First-principles data

At the r2SCAN+rVV10 level, orthorhombic Ni2SeS (#51) shows an energy of formation of -0.42 eV per atom. According to r2SCAN, monoclinic Fr4AmO5 (#5) has an energy of formation of -1.78 eV per atom.